Simulation summary

tetragonal MgAs<sub>2</sub> (I4<sub>1</sub>22, #98), Ge<sub>As</sub> center by r²SCAN with HSE06 band edges => no. of unpaired electrons for defect charge +1 0.00, no. of unpaired electrons for defect charge 0 1, no. of unpaired electrons for defect charge -1 0.00
W3MoSe8 (P-6m2), Se vacancy, site 2h at 1/3 2/3 0.44 by r²SCAN+rVV10 with HSE06 band edges => no. of unpaired electrons for defect charge 0 0.00, no. of unpaired electrons for defect charge -1 1
SnGeS3 (P21/c), Fe on Ge's site by r²SCAN+rVV10 with HSE06 band edges (remark: further charges may be stable) => no. of unpaired electrons for defect charge -1 5, no. of unpaired electrons for defect charge -2 4
Al3O3N (R-3m), C on N's site by r²SCAN with HSE06 band edges => no. of unpaired electrons for defect charge +3 0.00, no. of unpaired electrons for defect charge +1 2, no. of unpaired electrons for defect charge 0 1, no. of unpaired electrons for defect charge -1 0.00
CsGaSe3 (P21/c), Cs vacancy by r²SCAN+rVV10 with HSE06 band edges (remark: further charges may be stable) => no. of unpaired electrons for defect charge 0 1, no. of unpaired electrons for defect charge -1 0.00
tetragonal Sr<sub>4</sub>Se<sub>3</sub>S (P4/mmm, #123), La<sub>Sr</sub> center, site at 0 0 0, multiplicity 1, Wyckoff letter a by r²SCAN+rVV10 with HSE06 band edges (remark: further charges may be stable) => no. of unpaired electrons for defect charge +1 0.00, no. of unpaired electrons for defect charge 0 1
Cu2BeSiTe4 (I-42m), Te vacancy by r²SCAN+rVV10 with HSE06 band edges => no. of unpaired electrons for defect charge 0 0.00, no. of unpaired electrons for defect charge -1 1, no. of unpaired electrons for defect charge -2 0.00
cubic Tl<sub>3</sub>VSe<sub>4</sub> (I-43m, #217), Ce<sub>Tl</sub> center by r²SCAN+rVV10 with HSE06 band edges => no. of unpaired electrons for defect charge +3 0.00, no. of unpaired electrons for defect charge +2 1, no. of unpaired electrons for defect charge +1 2, no. of unpaired electrons for defect charge 0 3, no. of unpaired electrons for defect charge -1 4
trigonal Ag<sub>2</sub>GaAlO<sub>4</sub> (P-3m1, #164), Ga<sub>Ag</sub> center by r²SCAN with HSE06 band edges (remark: further charges may be stable) => no. of unpaired electrons for defect charge +2 0.00, no. of unpaired electrons for defect charge +1 1, no. of unpaired electrons for defect charge 0 0.00
trigonal Ag<sub>2</sub>InGaO<sub>4</sub> (P-3m1, #164), N<sub>O</sub> center, Wyckoff position 2d (1/3, 2/3, 0.42) by r²SCAN with HSE06 band edges (remark: further charges may be stable) => no. of unpaired electrons for defect charge 0 1, no. of unpaired electrons for defect charge -1 0.00
orthorhombic LiSi<sub>2</sub>N<sub>3</sub> (Cmc2<sub>1</sub>, #36), V<sub>N</sub> center, site at 0 0.23 0.57, multiplicity 4, Wyckoff letter a by r²SCAN with HSE06 band edges (remark: further charges may be stable) => no. of unpaired electrons for defect charge +3 0.00, no. of unpaired electrons for defect charge +1 0.00, no. of unpaired electrons for defect charge 0 1, no. of unpaired electrons for defect charge -1 0.00, no. of unpaired electrons for defect charge -2 1, no. of unpaired electrons for defect charge -3 0.00
RuMo2Se4 (P-1), Sb on Se's site, site 2i at 0.12 0.28 0.88 by r²SCAN with HSE06 band edges => no. of unpaired electrons for defect charge 0 1, no. of unpaired electrons for defect charge -1 0.00
triclinic Bi<sub>25</sub>GaO<sub>39</sub> (P1, #1), Bi<sub>Ga</sub> center by r²SCAN with HSE06 band edges (remark: further charges may be stable) => no. of unpaired electrons for defect charge +2 0.00, no. of unpaired electrons for defect charge +1 1, no. of unpaired electrons for defect charge 0 0.00
BaCa(CO3)2 (P21/m), interstitial Ca by r²SCAN with HSE06 band edges (remark: further charges may be stable) => no. of unpaired electrons for defect charge +2 0.00, no. of unpaired electrons for defect charge +1 1, no. of unpaired electrons for defect charge 0 0.00
monoclinic Bi<sub>6</sub>HfO<sub>8</sub>(PO<sub>4</sub>)<sub>2</sub> (C2, #5), F<sub>O</sub> center, crystallographic site 2b, atomic coordinates (0, 0.76, 0.5) by r²SCAN with HSE06 band edges => no. of unpaired electrons for defect charge +1 0.00, no. of unpaired electrons for defect charge 0 1, no. of unpaired electrons for defect charge -1 0.00
paracelsian-type SrGa<sub>2</sub>Si<sub>2</sub>O<sub>8</sub>, P<sub>Si</sub> center, site multiplicity 4, Wyckoff letter e, coordinates 0.45 0.7 0.06 by r²SCAN with HSE06 band edges (remark: further charges may be stable) => no. of unpaired electrons for defect charge +1 0.00, no. of unpaired electrons for defect charge 0 1
tetragonal MnAlSi (I4mm, #107), As<sub>Si</sub> center by r²SCAN with HSE06 band edges (remark: further charges may be stable) => no. of unpaired electrons for defect charge +1 0.00, no. of unpaired electrons for defect charge 0 1
β-hafnium molybdate (C2/c, #15), N<sub>O</sub> center, Wyckoff position 8f (0.13, 0.46, 0.66) by r²SCAN with HSE06 band edges => no. of unpaired electrons for defect charge +3 0.00, no. of unpaired electrons for defect charge +2 1, no. of unpaired electrons for defect charge +1 0.00, no. of unpaired electrons for defect charge -1 0.00
orthorhombic Al4 Bi2 O9 (Pbam, #55), bismuth-on-aluminum antisite, Wyck. 4e, frac. coords [0, 0, 0.26] by r²SCAN with HSE06 band edges (remark: further charges may be stable) => no. of unpaired electrons for defect charge +2 0.00, no. of unpaired electrons for defect charge 0 0.00, no. of unpaired electrons for defect charge -1 1, no. of unpaired electrons for defect charge -2 0.00
orthorhombic perovskite YGaO<sub>3</sub>, Ga<sub>Y</sub> center by r²SCAN with HSE06 band edges (remark: further charges may be stable) => no. of unpaired electrons for defect charge +1 1, no. of unpaired electrons for defect charge 0 0.00, no. of unpaired electrons for defect charge -2 0.00
rhombohedral Sr<sub>3</sub>ZnPdO<sub>6</sub> (R-3c, #167), Li<sub>Zn</sub> center by r²SCAN with HSE06 band edges (remark: further charges may be stable) => no. of unpaired electrons for defect charge 0 1, no. of unpaired electrons for defect charge -1 0.00
rhombohedral Y<sub>6</sub>WO<sub>12</sub> (R-3, #148), F<sub>O</sub> center, Wyckoff position 18f (0.03, 0.22, 0.4) by r²SCAN with HSE06 band edges => no. of unpaired electrons for defect charge +1 0.00, no. of unpaired electrons for defect charge 0 1
monoclinic CaMg<sub>3</sub>GeN<sub>4</sub> (Cm, #8), Co<sub>Mg</sub> center, site at 0.34 0 0.54, multiplicity 2, Wyckoff letter a by r²SCAN with HSE06 band edges (remark: further charges may be stable) => no. of unpaired electrons for defect charge +1 4, no. of unpaired electrons for defect charge 0 3
hexagonal Cs<sub>2</sub>Ni<sub>3</sub>S<sub>4</sub> (P6<sub>3</sub>/mmc, #194), F<sub>S</sub> center, Wyckoff position 4f (1/3, 2/3, 0.65) by r²SCAN+rVV10 with HSE06 band edges => no. of unpaired electrons for defect charge +1 0.00, no. of unpaired electrons for defect charge 0 1, no. of unpaired electrons for defect charge -1 0.00